Simulation summary

Ti3Ni5 (Ibam); r2SCAN; average Bader volume of Ti 9.5 Å³; average Bader volume of Ni 14.1 Å³
SmRh(110) (Pm3̄m) on SrHCl(001) (P4/nmm); r2SCAN+rVV10 (remark: this method failed a lab check: work of separation); work of separation 0.46 J/m^2